vdW-DF-cx predicts that ordered Ta0.5Nb0.5Co3 (Fm-3m, cubic) (remark: without LO-TO splitting) has a highest zone-center phonon frequency of 286 cm⁻¹. HSE06+SOC gives alpha-BaAl2Ge2 a undoped Seebeck coefficient with scattering by density of states (300 K) of -38 μV/K, a undoped Seebeck coefficient with scattering by density of states (600 K) of -49 μV/K and a undoped Seebeck coefficient with scattering by density of states (900 K) of -52 μV/K.